Calculated properties

Calculations on Mo(Sc) in MoO12Sc6 [R-3, rhombohedral] (at the chemical potential limit most favorable to the defect) with r2SCAN with HSE06 band edges (remark: further charges may be stable) yield a formation energy with the Fermi level at midgap of -2.59 eV.
With r2SCAN+rVV10 with HSE06 band edges, we obtain for S on Te's site in Cd4Te3S [Pmm2] (site 2g at 0 0.26 0.77, in the growth that favours it most) a formation energy with the Fermi level at midgap of 0.12 eV.